{"formula": "Sc4As3Se", "sg": "Cmmm, No. 65", "xc": "r2SCAN meta-GGA", "compression modulus [GPa]": 92}
{"formula": "Ni(100)/β-W(100) interface", "xc": "r2SCAN+rVV10", "ideal work of separation [J/m^2]": 6.09, "shortest film–substrate distance [Å]": 2.38, "contact potential across the interface [eV]": -0.14}
{"formula": "GaRu3La3", "sg": "Cmcm, No. 63", "xc": "r2SCAN meta-GGA", "volume [Å³ per atom]": 22}
{"formula": "Rb2ReCl4F2", "sg": "C2/m", "xc": "HSE06 hybrid DFT", "calculated smallest direct gap [eV]": 2.94}
{"formula": "Bi2MoO6", "sg": "Aea2", "case": "interstitial Na", "xc": "r2SCAN, against HSE06's band edges", "depth of the donor charge transition level from the CBM [eV]": 0.57, "deepest defect transition level, from the nearer of the VBM and CBM [eV]": 0.57}
{"formula": "HgZn2Se3", "sg": "Cc", "case": "interstitial Se", "xc": "r2SCAN+rVV10 with HSE06 band edges", "number of singly occupied orbitals in the +2 charge state": 0.00, "number of singly occupied orbitals in the +1 charge state": 1, "number of singly occupied orbitals in the 0 charge state": 0.00}
{"formula": "In2MgS4", "sg": "I-42m, No. 121", "xc": "GGA-PBEsol", "Voigt–Reuss–Hill shear modulus [GPa]": 16.03, "Hill Young's modulus EH [GPa]": 41.18, "C11 [GPa]": 46.79, "C12 [GPa]": 34.74, "C13 [GPa]": 22.48}
{"formula": "Ti6PdAl", "sg": "C2/m", "xc": "r2SCAN meta-GGA", "C44 [GPa]": 57.6, "C55 [GPa]": 44.0, "C66 [GPa]": 40.5, "C15 [GPa]": 2.5, "C25 [GPa]": -9.3, "C35 [GPa]": 12.2}
{"formula": "ZnSiSb2", "sg": "I-42d, No. 122", "xc": "r2SCAN+SOC", "remark": "The undoped crystal's own electrons and holes change the coefficient by 10 μV/K or more up to 10¹⁹ per cm³ at 900 K, and the second set's often at heavier doping and lower temperature too. Those values hang on the gap, and on giving electrons and holes the same relaxation time. r2SCAN usually makes a gap too narrow. HSE06 gives these bands a gap of 1.02 eV", "intrinsic σ/τ along the a axis at 600 K [×10¹⁸ per Ω m s]": 0.0088, "intrinsic σ/τ along the a axis at 900 K [×10¹⁸ per Ω m s]": 0.16, "intrinsic σ/τ along c at 600 K [×10¹⁸ per Ω m s]": 0.0096, "intrinsic σ/τ along c at 900 K [×10¹⁸ per Ω m s]": 0.18}
{"formula": "Ga2InAu2", "sg": "P6_3/mmc, No. 194", "xc": "PBEsol+SOC", "free-carrier plasma frequency [eV]": 6.1, "vF,rms [×10⁶ m/s]": 0.89, "D(EF) including both spins [per eV per atom]": 0.36, "electron-phonon coupling strength": 0.46, "transport electron-phonon coupling constant": 0.44, "energy below which phonons contribute 50% of the transport coupling constant λtr [meV]": 8.2}
{"formula": "Ni15TaGe4", "sg": "P4/mmm, No. 123", "xc": "r2SCAN meta-GGA", "absorption cross section per unit volume of a small sphere in water from 400 to 700 nm [μm²/μm³]": 15, "absorption cross section per unit volume of a small sphere in water from 700 to 1350 nm [μm²/μm³]": 2.4}
{"formula": "PmNaFr2Cl6", "sg": "Fm-3m, No. 225", "xc": "r2SCAN+rVV10 shifted to the HSE06 gap", "remark": "4f levels left out", "n(0)": 1.70, "clamped-ion dielectric permittivity ε(∞)": 2.89, "refractive index at 589 nm": 1.72, "Abbe no.": 44, "energy at which direct absorption first reaches 1 per micrometre [eV]": 6.49, "calculated optical absorption onset relative to Eg [eV]": 0.12}
{"formula": "WVO4", "sg": "P-1, No. 2", "xc": "r2SCAN+U", "compression modulus [GPa]": 220}
{"formula": "Dy2O6S", "sg": "C2/c, No. 15", "case": "(20-1) face, outermost layer 2 O, subsurface O", "xc": "r2SCAN meta-GGA", "surface energy [J/m^2]": 0.8}
{"formula": "NiTaAs", "sg": "Pnma, No. 62", "case": "p-type carriers", "xc": "r2SCAN+SOC", "remark": "The undoped crystal's own electrons and holes change the coefficient by 10 μV/K or more up to 10²¹ per cm³ at 300 K, up to 10²¹ at 600 K and up to 10²¹ at 900 K, and the second set's often at heavier doping and lower temperature too. Those values hang on the overlap, and on giving electrons and holes the same relaxation time. r2SCAN can close a real gap. HSE06 gives these bands no gap", "thermoelectric power at 600 K and a carrier density of 1e+18 cm⁻³ [μV K⁻¹]": 22, "thermoelectric power at 600 K and a carrier density of 1e+19 cm⁻³ [μV K⁻¹]": 23, "thermoelectric power at 600 K and a carrier density of 1e+20 cm⁻³ [μV K⁻¹]": 33, "thermoelectric power at 600 K and a carrier density of 1e+21 cm⁻³ [μV K⁻¹]": 66}
{"formula": "AlMg14CuO16", "sg": "Pmmm, No. 47", "xc": "r2SCAN meta-GGA", "highest lattice vibrational frequency [1/cm]": 775, "highest zone-center longitudinal optical phonon frequency [1/cm]": 775, "phonon band center [1/cm]": 390, "ΘD from the first moment of the phonon DOS [K]": 749, "largest phonon band gap [1/cm]": 0, "ZPE [meV per atom]": 72.6}